r2SCAN predicts that rhombohedral Nb$_2$CN [R-3m] has a cell volume V (hexagonal axes, 12 atoms) of 132.9 Å³ and a volume per atom of 11.08 Å³.

PET-OMat-S (machine-learned potential) gives monoclinic Cs$_2$TlInCl$_4$ [P2/m] a cell volume V of 312.2 Å³ and a number of formula units Z of 1.

PBEsol predicts that hexagonal Mg$_2$MoN$_2$Br [P-6m2] has a volume of the unit cell (Z = 1) of 82.81 Å³ and a volume per atom of 13.80 Å³.

r2SCAN gives Mg3Ag6In [P21/m] a unit-cell volume of 362.6 Å³, a number of atoms in the cell of 20 and a volume per atom of 18.13 Å³.

SevenNet-0 (machine-learned potential) gives rhombohedral Sc$_2$PSe [R-3m] a unit cell volume (hexagonal axes) of 238.4 Å³ and a number of formula units Z of 3.

PBEsol gives hedenbergite (CaFeSi$_2$O$_6$) a cell volume of 441.4 Å³ and a number of atoms in the cell of 40.

r2SCAN+U predicts that rhombohedral Ga$_2$Mo$_3$O$_{12}$ [R-3] has a cell volume V (hexagonal axes, Z = 6) of 1666 Å³.

MS-PBEl predicts that rhombohedral Ta$_2$V$_3$Fe [R-3m] has a unit cell volume (hexagonal axes, 18 atoms) of 257.6 Å³ and a volume per atom of 14.31 Å³.